Simulation summary

LiUSnS4 (Imma)
functional: DFT-HSE06
computed energy gap: 0.00 eV